DFT results

We ran r2SCAN+rVV10 on GaPoCl (Pnnm) and found that its average Bader volume per Ga atom is 17.9 Å³, its average Bader volume per Po atom is 39.8 Å³ and its average Bader volume per Cl atom is 31.6 Å³.